{"compound": "rhombohedral magnesium telluride", "space_group": "R-3m, rhombohedral", "method": "r2SCAN+rVV10", "monolayer ionization energy [eV]": 6.28, "depth of the monolayer conduction band minimum below the vacuum level [eV]": 2.84, "out-of-plane distance between a layer's outermost nuclei [Å]": 3.66, "relaxation strain of the exfoliated layer [%]": 0.0, "interlayer d-spacing of the bulk [Å]": 7.12, "shortest interlayer contact [Å]": 4.37}
{"compound": "trigonal Gd2GeAt2", "space_group": "P-3m1, trigonal", "method": "r2SCAN+rVV10", "monolayer ionization energy [eV]": 4.63, "depth of the monolayer conduction band minimum below the vacuum level [eV]": 4.20, "out-of-plane distance between a layer's outermost nuclei [Å]": 7.39, "relaxation strain of the exfoliated layer [%]": 0.0, "interlayer d-spacing of the bulk [Å]": 10.91, "shortest interlayer contact [Å]": 4.30}